Compound  Symmetry  Functional  Remark  Result
MgCu₂SnTe₄  P4̄2m  PET-OMat-S (machine-learned potential)  -  unit cell volume (8 atoms) 245.5 Å³; volume per atom 30.69 Å³
α-Na2B4O7  P-1  rev-vdW-DF2  -  unit cell volume 588.6 Å³; number of formula units Z 4
VO2F  Cc  DFT-LDA  -  unit cell volume 182.9 Å³; number of atoms in the cell 16
Zr₂CrPd₉  P4/mmm  r2SCAN meta-GGA  -  unit cell volume 187.8 Å³; number of atoms in the cell 12
monoclinic ZrO2  P21/c  rMS-RPBEl  -  unit cell volume 144.6 Å³; number of atoms in the cell 12; volume per atom 12.05 Å³
La₃AlS₆  Cmc2₁  HSE06 hybrid DFT  -  unit cell volume (Z = 4) 1042 Å³
Fe₂(SeO₃)₃  P1  r2SCAN+U+rVV10  -  unit cell volume 198.0 Å³; number of formula units Z 1
ordered Ba₀.₅Sr₀.₅HfO₃  R3m  MACE-MPA-0 (machine-learned potential)  doubtful  unit cell volume (hexagonal axes) 436.1 Å³; number of atoms in the cell 30
Ba13Ir2Zn4  Immm  r2SCAN meta-GGA  -  unit cell volume 1764 Å³; number of atoms in the cell 38
Al₇P₂As₃Sb₂  R3m  r2SCAN meta-GGA  -  unit cell volume (hexagonal axes, 42 atoms) 1005 Å³
InSn₅Te₆  C2/m  r2SCAN+rVV10  -  unit cell volume 751.0 Å³; number of atoms in the cell 24; volume per atom 31.29 Å³
Ca₂CuAuZn₄Sn₂  Amm2  PET-OMAD-S (machine-learned potential)  -  unit cell volume 402.0 Å³; number of atoms in the cell 20; volume per atom 20.10 Å³
LiZn7Ag6  Amm2  DFT (PBEsol)  doubtful: it relaxed to a cell whose proportions differ from the given one's by over 8%  unit cell volume (Z = 2) 416.8 Å³; volume per atom 14.88 Å³
MgRh2Cu  P4/mmm  r2SCAN meta-GGA  -  unit cell volume (4 atoms) 54.32 Å³
Sr₂Fe₂OS₂Cl₂  I4/mmm  DFT (PBEsol)  -  unit cell volume 332.9 Å³; number of atoms in the cell 18; volume per atom 18.50 Å³
HfTeHI  R3m  rVV10  -  unit cell volume (hexagonal axes, Z = 3) 279.2 Å³
YMnFeGe₂  I4̄m2  DFT-LDA  -  unit cell volume (10 atoms) 153.4 Å³; volume per atom 15.34 Å³
NiGeSe₂  P4mm  rVV10  -  unit cell volume 88.29 Å³; number of formula units Z 1
2H-MoTe2  P63/mmc  rev-vdW-DF2  -  unit cell volume (Z = 2) 152.1 Å³
Ag₆Pd  R3̄  DFT (PBEsol)  -  unit cell volume (hexagonal axes, 21 atoms) 342.2 Å³; volume per atom 16.29 Å³
IrRh₅Sn₈  P1̄  DFT (PBEsol)  -  unit cell volume 274.6 Å³; number of formula units Z 1
Hg₃Zn₃SeS₃Te₂  Cm  PET-OMat-S (machine-learned potential)  -  unit cell volume (24 atoms) 651.9 Å³
Zn2SbAs  P212121  r2SCAN+rVV10  -  unit cell volume 344.8 Å³; number of formula units Z 4
Si3GeSn2  I-4m2  r2SCAN meta-GGA  -  unit cell volume (Z = 2) 301.9 Å³; volume per atom 25.16 Å³